Calculated properties

Within r2SCAN with HSE06 band edges, a lithium dopant on a strontium site (LiSr) in SrGa₂Ge₂O₈ [P2₁/c, #14] (at the allowed chemical potentials that minimize its formation energy) is found to have a formation energy with the Fermi level at midgap of 2.06 eV.

C₃₄H₂₀CaO₈ [P1̄, #2] was studied in r2SCAN+rVV10, where its elastic stiffness constant C11 equals 19.0 GPa, its elastic stiffness constant C12 equals 13.8 GPa, its elastic stiffness constant C13 equals 31.9 GPa, its elastic stiffness constant C22 equals 16.0 GPa, its elastic stiffness constant C23 equals 34.0 GPa and its elastic stiffness constant C33 equals 94.4 GPa.

Within r2SCAN meta-GGA, CuMn2GeS4 [I-42m] (at 300 K) is found to have a phonon thermal conductivity in the a direction inside one 100 nm grain of 1.9 W/(m K), a lattice thermal conductivity κ_L of an individual 100 nm crystallite along the b axis of 1.9 W/(m K) and a single-grain lattice thermal conductivity κ_l (c axis, 100 nm grain) of 1.7 W/(m K).

Y₂TiMnSi₂ [P4̄m2, #115] was studied in r2SCAN meta-GGA, where its bare conduction-electron plasma energy E_p equals 2.10 eV, its lowest bare plasma energy over all polarisations equals 1.38 eV, its lowest bulk plasmon energy equals 15.40 eV, its absorptance averaged over the solar spectrum in the opaque limit equals 53 %, its daylight transmittance of a 10 nm film equals 29 % and its width of the hyperbolic frequency range equals 0.00 eV.

Sc₆IrZn₃ [P2₁/m, #11] was studied in r2SCAN meta-GGA, where its magnetic moment equals 0.06 μB per atom.

LaPtGa [Pnma, #62] was studied in r2SCAN meta-GGA, where its per cent change in a-axis length for a unit-cell volume change of 1 per cent equals 0.46, its percentage b-axis strain at 1% volumetric strain equals 0.23 and its percent change in lattice parameter c per 1% change in volume equals 0.31.

Within HSEsol, a sulfur dopant on an oxygen site (SO) (next to 2 Bi) in Bi₆MoO₁₂ [R3̄, #148] (8.33% S-doped) is found to have a calculated maximum gap around the Fermi energy of 2.663 eV and a calculated HOMO-LUMO energy gap ΔE_HL of 2.663 eV.

Ta₂Nb₄As₃P₃ [Cm, #8] was studied in r2SCAN+rVV10+SOC, where its density of states within about 0.4 eV of the Fermi energy equals 0.225 states/eV per atom.